First-principles data

* BaSrMgSi2O7 (P2_1), nitrogen replacing oxygen (NO), crystallographic site 2a located at 0.35, 0.33, 0.74: r²SCAN with HSE06 band edges unpaired electron count at charge +1 2, unpaired electron count at charge 0 1, unpaired electron count at charge -1 0.00
* KAgF4 (I4/mcm): r²SCAN energy above hull (E_hull) 0.0 meV atom⁻¹, E_coh 3.13 eV atom⁻¹, crystal density 3.75 g cm⁻³; vs measured: density 3.81 g/cm³ (KBrF4 type, powder, X-ray density)
* BaNi3P2 (C2/m), (100) surface, 13.2 Å film: SevenNet-0 (machine-learned potential) specific surface energy 0.92 J m⁻²
* Rb2CuPuBr6 (C2/m): r²SCAN+rVV10 energy above hull (E_hull) 58 meV atom⁻¹, E_coh 3.47 eV atom⁻¹, crystal density 4.85 g cm⁻³, formation energy with SOC -1.627 eV atom⁻¹
* rhodium (100)/monoclinic gallium oxide (100) interface: r²SCAN+rVV10 (remark: this method failed a lab check: work of separation) W_sep 1.24 J m⁻²
* ordered Si0.5Sn0.5 (P3m1), -0.75% (0001) biaxial strain: GGA-PBEsol atomic volume 26.6 Å³/atom
* antifluorite Mg2Sn (Fm-3m), electrons: HSE06 + SOC highest power factor normalised by the relaxation time at 300 K 16 ×10¹⁰ W/(m K² s), highest power factor normalised by the relaxation time at 600 K 57 ×10¹⁰ W/(m K² s), highest power factor normalised by the relaxation time at 900 K 110 ×10¹⁰ W/(m K² s)
* SrMgBiH (P4/nmm): HSE Debye temperature (elastic) 238.6 K